Calculated properties

When La2NiAl7 (I41md) is calculated with DFT-r2SCAN, the volume of the unit cell (Z = 4) is 806.0 Å³.

We ran DFT-PBEsol on InNb3Ru4 (R-3m) and found that its unit cell volume (hexagonal axes) is 374.2 Å³, its number of formula units Z is 3 and its volume per atom is 15.59 Å³.

When HfO4Zr (Pmmn) is calculated with MACE-MPA-0 (machine-learned potential), the unit cell volume is 138.3 Å³ and the number of atoms in the cell is 12.

When Ti2LiAl3 (Cmmm) is calculated with PET-OMat-S (machine-learned potential), the unit cell volume (Z = 2) is 191.5 Å³.

When HfTi2C3 (P3m1) is calculated with DFT-HSE06, the unit-cell volume is 155.4 Å³ and the number of atoms in the cell is 12.

We ran PET-MAD-S 1.6+D3(BJ) (machine-learned potential) on 21R-CSi and found that its volume of the conventional unit cell (hexagonal axes, 42 atoms) is 430.1 Å³.

When Cl6K2Pb (P21/c) is calculated with r2SCAN+rVV10, the volume of the conventional unit cell is 506.3 Å³ and the number of formula units Z is 2.

When Ge5Nb2SiTa (C2) is calculated with DFT-r2SCAN, the volume of the unit cell (Z = 2) is 285.2 Å³.

We ran DFT-r2SCAN on AlAsIn4P3Sb (P1) and found that its cell volume is 267.7 Å³, its number of formula units Z is 1 and its volume per atom is 26.77 Å³.

When Ba3O4Sr (Pm-3m) is calculated with r2SCAN0, the volume of the conventional unit cell is 160.9 Å³ and the number of formula units Z is 1.

We ran SevenNet-0 (machine-learned potential) on BaSrO2 (P-6m2) and found that its volume of the unit cell (4 atoms) is 78.57 Å³.

We ran DFT-r2SCAN on FGe2LaO5 (Cm) and found that its conventional cell volume is 226.1 Å³ and its number of formula units Z is 2.

We ran DFT-PBE on S7SeSn5Zn3 (P3m1) and found that its unit cell volume (Z = 1) is 474.5 Å³.

When O7S2Sr2 (Cm) is calculated with DFT-r2SCAN, the unit cell volume is 329.8 Å³, the number of atoms in the cell is 22 and the volume per atom is 14.99 Å³.

When S3ScSi (P-31m) is calculated with r2SCAN+D3(BJ), the volume of the unit cell is 212.1 Å³ and the number of atoms in the cell is 10.

When AgAl3Ni4 (P4/mmm) is calculated with DFT-r2SCAN, the conventional cell volume is 97.97 Å³ and the number of atoms in the cell is 8.